| compound | symmetry | theory | result |
|---|---|---|---|
| orthorhombic MgLaAuZn | Imm2 | BEEF-vdW | cell volume V (8 atoms) 187.1 Å³ |
| monoclinic SnSi$_4$C | Cm | DFT-HSE06 | volume of the unit cell (12 atoms) 223.8 Å³; volume per atom 18.65 Å³ |
| trigonal SrZnCdF$_6$ | P312 | DFT-r2SCAN | unit cell volume 138.2 Å³; number of atoms in the cell 9 |
| rhombohedral Ta$_2$InC | R3m | DFT-PBEsol | unit cell volume (hexagonal axes, Z = 3) 182.9 Å³ |
| trigonal Bi$_2$Mg$_4$O$_9$ | P3c1 | DFT-HSE06 | volume of the conventional unit cell 343.5 Å³; number of atoms in the cell 30; volume per atom 11.45 Å³ |
| Y2C | Cmcm | DFT-PBEsol | unit cell volume 273.5 Å³; number of formula units Z 4 |
| triclinic CsRbCd$_2$OSe$_2$ | P-1 | DFT-PBEsol | volume of the unit cell (14 atoms) 388.6 Å³ |
| monoclinic Rh$_4$In$_3$Al | P2/m | DFT-r2SCAN | unit-cell volume 125.8 Å³; number of atoms in the cell 8; volume per atom 15.72 Å³ |
| monoclinic Sc2SSeTe | Pm, #6 | PET-OMat-S+D3(BJ) (machine-learned potential) | unit cell volume 238.1 Å³; number of atoms in the cell 10 |
| tetragonal Ag$_2$CaSiSe$_4$ | I-42m | DFT-HSE06 | cell volume (16 atoms) 391.4 Å³; volume per atom 24.46 Å³ |
| CuPt-ordered Ga$_2$AsSb | R3m | PET-OMAD-S (machine-learned potential) | volume of the conventional unit cell (hexagonal axes) 306.9 Å³; number of formula units Z 3 |
| monoclinic CoMnS$_3$ | P2$_1$/m | DFT-PBEsol | volume of the unit cell 143.7 Å³; number of atoms in the cell 10 |
| alarsite (AlAsO$_4$) | - | SevenNet-l3i5 (machine-learned potential) | conventional cell volume (18 atoms) 261.1 Å³ |
| orthorhombic Mn$_2$OF$_3$ | Imma | r2SCAN+U | unit cell volume 286.6 Å³; number of atoms in the cell 24 |
| NiTi4S8 | C2/m | DFT-r2SCAN | volume of the unit cell 458.9 Å³; number of atoms in the cell 26; volume per atom 17.65 Å³ |
| monoclinic Cs$_2$Pb$_2$STe$_2$ | C2/m | DFT-r2SCAN | unit cell volume (Z = 2) 624.0 Å³; volume per atom 44.57 Å³ |
| HfTi4Nb2N7 | R3m | DFT-PBE | unit cell volume (hexagonal axes) 431.1 Å³; number of formula units Z 3 |
| monoclinic CdHg$_2$ZnS$_4$ | Cm | Stillinger-Weber (force field) | unit-cell volume 378.0 Å³; number of atoms in the cell 16 |
| monoclinic Sb$_2$SeTe$_2$ | C2/m | optB88-vdW | unit cell volume 327.1 Å³; number of atoms in the cell 10 |
| tetragonal HfMn$_2$Hg$_3$ | P4/mmm | DFT-HSE06 | volume of the unit cell (6 atoms) 118.4 Å³ |
| tetragonal AlGaSb$_2$ | P-4m2 | SevenNet-l3i5 (machine-learned potential) | volume of the unit cell 119.7 Å³; number of atoms in the cell 4 |
| cubic Cs$_3$VO$_4$ | I-43m | DFT-r2SCAN | unit cell volume 386.6 Å³; number of formula units Z 2 |
| orthorhombic Zr$_3$W | Immm | DFT-PBEsol | cell volume 162.3 Å³; number of atoms in the cell 8 |
| cubic Sr$_3$PbS$_4$ | Pm-3m | DFT-PBE | conventional cell volume 220.7 Å³; number of formula units Z 1; volume per atom 27.59 Å³ |
| rock-salt InSe | Fm-3m | DFT-PBEsol | cell volume (Z = 4) 194.9 Å³; volume per atom 24.36 Å³ |
| orthorhombic Mg$_2$HgSe$_2$Te | Cmc2$_1$ | DFT-PBEsol | unit cell volume 696.5 Å³; number of formula units Z 4 |
| monoclinic Pt$_4$GeSi$_3$ | Pm | PET-MAD-S 1.6 (machine-learned potential) | unit cell volume 123.8 Å³; number of formula units Z 1 |
| cubic Np$_4$Tc$_7$Ge$_6$ | Im-3m | DFT-r2SCAN | unit cell volume 582.1 Å³; number of formula units Z 2 |
| tetragonal AgCd$_2$AlO$_4$ | I-42m | PBEsol+U | unit cell volume 228.5 Å³; number of atoms in the cell 16 |
| Ba2V3O9 | Cc | r2SCAN+U | volume of the conventional unit cell 804.7 Å³; number of atoms in the cell 56; volume per atom 14.37 Å³ |
| tetragonal Ni$_2$Pd$_2$SbAs | P4mm | SevenNet-l3i5 (machine-learned potential) | unit cell volume (6 atoms) 92.53 Å³; volume per atom 15.42 Å³ |
| half-Heusler YNiBi | - | DFT (LDA) | unit cell volume (Z = 4) 251.9 Å³ |